First-principles data

C6H4Cl4GaNSTe (space group P-1) by r2SCAN+rVV10 → heat of formation -0.33 eV per atom
Cs2Pd(SeO3)2 (space group C2/m) by DFT-r2SCAN → electron occupation of the 5p subshell per cesium atom 6.0, VBM-referenced center of mass of the occupied Cs 5p partial DOS -7.46 eV, electron occupation of the 4d subshell per palladium atom 8.6, VBM-referenced center of mass of the occupied Pd 4d partial DOS -1.30 eV, electron occupation of the 4p subshell per selenium atom 2.2, VBM-referenced center of mass of the occupied Se 4p partial DOS -5.29 eV